{"compound": "SrCo(AsO4)(OH)", "space_group": "P212121", "system": "(110)-oriented surface, terminated by O over O, Sr and AsO2, from the bulk band edges", "method": "HSE06", "E_vac − E_CBM [eV]": 2.8}